Calculated properties

Ti6CSb2 [I4/mmm], 121Sb Mössbauer spectrum; DFT (r2SCAN); δIS (Sb, rel. to InSb) 2.78 mm/s; signed quadrupole coupling constant (QCC) of Sb 1.52 mm/s; Sb-site Vzz -3.46 ×10²¹ V/m²; EFG asymmetry (Sb) 0.54
MnSnSbO₆ [C2/c, #15], 121Sb Mössbauer spectrum; DFT (r2SCAN); δIS (Sb, rel. to InSb) 7.80 mm/s; signed quadrupole coupling constant (QCC) of Sb -3.84 mm/s; Sb-site Vzz 8.75 ×10²¹ V/m²; EFG asymmetry (Sb) 0.31
Y₂RhSb [Amm2, #38], 121Sb Mössbauer spectrum; DFT (r2SCAN); δIS (Sb, rel. to InSb) 1.88 mm/s; signed quadrupole coupling constant (QCC) of Sb 3.50 mm/s; Sb-site Vzz -7.98 ×10²¹ V/m²; EFG asymmetry (Sb) 0.02
Sr₂NiSbO₆ [I4/m, #87], 121Sb Mössbauer spectrum; DFT (r2SCAN); δIS (Sb, rel. to InSb) 7.94 mm/s; signed quadrupole coupling constant (QCC) of Sb 3.79 mm/s; Sb-site Vzz -8.64 ×10²¹ V/m²; EFG asymmetry (Sb) 0.00
ZrSnSb [Fddd, #70], 121Sb Mössbauer spectrum; DFT (r2SCAN); δIS (Sb, rel. to InSb) -0.33 mm/s; signed quadrupole coupling constant (QCC) of Sb 9.63 mm/s; Sb-site Vzz -22.0 ×10²¹ V/m²; EFG asymmetry (Sb) 0.80